DFT results

| compound | symmetry | functional | result |
|---|---|---|---|
| ThRu4P12 | Im-3 | hybrid DFT (HSE06) | unit cell volume (Z = 2) 515.4 Å³ |
| MgZnTe2 | Pmn21 | DFT (r2SCAN) | unit cell volume 247.8 Å³; number of formula units Z 2; volume per atom 30.98 Å³ |
| Ti5As2 | P2_1/m | r2SCAN+rVV10 | cell volume V (14 atoms) 224.8 Å³; volume per atom 16.06 Å³ |
| ordered Sn0.5Si0.5O2 | I-4 | PET-OMAD-S (machine-learned potential) | volume of the unit cell (12 atoms) 213.6 Å³ |
| KSr2AsCl2 | P-6m2 | DFT-PBEsol | volume of the conventional unit cell 185.2 Å³; number of atoms in the cell 6; volume per atom 30.86 Å³ |
| NbW2Si6 | C222 | HSE12s | unit cell volume 243.9 Å³; number of formula units Z 2 |
| LaIr2GeP | P4/nmm | DFT (r2SCAN) | unit-cell volume (Z = 2) 176.5 Å³ |
| Ti2ZrPd4Ge2Si2 | Immm | DFT (r2SCAN) | volume of the unit cell (22 atoms) 344.2 Å³ |